Simulation summary

formula & symmetry & method & avg. NN distance at the Sr site (16 neighbors) [Å] \\
\hline
monoclinic NbTaSr$_{4}$Li$_{6}$N$_{8}$ & C2, #5 & DFT (PBEsol) & 3.057 \\